Computed values

With r2SCAN, we obtain for Fe12Pd4N3 (Pmm2) a theoretical band gap of 0.00 eV.

Calculations on Al3S4 (Fd-3m) with HSE06 yield a theoretical band gap of 0.00 eV.

Calculations on NiCuRu2 (P4mm) with SCAN yield a theoretical band gap of 0.00 eV.

With HSE06, we obtain for RbTl2PbBr5 (Immm) a theoretical band gap of 3.09 eV.